{"compound": "SrGaAsO", "space_group": "P6₃mc", "method": "HSE06 hybrid DFT", "high-frequency dielectric constant": 6.72, "lowest Γ-point optical vibrational wavenumber [cm⁻¹]": 53, "highest optical phonon frequency for q → 0 including the nonanalytic term [cm⁻¹]": 650}
{"compound": "Co(O₂)F₂", "space_group": "P2/c", "method": "r2SCAN+U+rVV10 and HSE06", "high-frequency dielectric constant": 2.07, "ionic contribution to the dielectric constant": 1.12, "index of refraction": 1.44, "refractive index anisotropy (Δn)": 0.015, "R (below E_g)": 0.032, "α_el [Å³ per formula unit]": 4.27}